DFT results

1. ZrZn3 (space group No. 194): DFT (r2SCAN) colour parameter L* 76, CIELAB red-green coordinate a* 0.00, CIELAB b* 3, CIELAB chroma 3
2. NaMo3Se3 (space group No. 176): DFT (r2SCAN) colour parameter L* 70, CIELAB red-green coordinate a* -3, CIELAB b* -2, CIELAB chroma 3
3. PtBi2Te (space group No. 62): r²SCAN+rVV10 colour parameter L* 83, CIELAB red-green coordinate a* 1, CIELAB b* 3, CIELAB chroma 3
4. La4RuSeS2 (space group No. 10): r²SCAN+rVV10 colour parameter L* 65, CIELAB red-green coordinate a* -5, CIELAB b* -2, CIELAB chroma 6
5. Pt2InAl (space group Pmmm): DFT (r2SCAN) colour parameter L* 80, CIELAB red-green coordinate a* -2, CIELAB b* 3, CIELAB chroma 4
6. ZnC (space group No. 164): r²SCAN+rVV10 colour parameter L* 62, CIELAB red-green coordinate a* 24, CIELAB b* -11, CIELAB chroma 27
7. NbNiCuZn (space group F-43m): DFT (r2SCAN) colour parameter L* 77, CIELAB red-green coordinate a* 2, CIELAB b* -1, CIELAB chroma 2
8. Nb5VRu2 (space group No. 139): DFT (r2SCAN) colour parameter L* 86, CIELAB red-green coordinate a* -1, CIELAB b* 5, CIELAB chroma 5